Calculated properties

We ran DFT (LDA) on Mg3BN3 (P4/mmm) and found that its unit-cell volume is 73.63 Å³ and its number of atoms in the cell is 7.
We ran GFN1-xTB (tight binding) on face-centered cubic silver and found that its unit cell volume is 75.70 Å³ and its number of atoms in the cell is 4.
We ran DFT (LDA) on K$_2$HgSnSe$_4$ (I$\bar{4}$2m, No. 121) and found that its unit cell volume is 419.8 Å³ and its number of atoms in the cell is 16.
We ran DFT (PBEsol) on BaSrAgBi (F$\bar{4}$3m, No. 216) and found that its cell volume V (Z = 4) is 531.0 Å³ and its volume per atom is 33.19 Å³.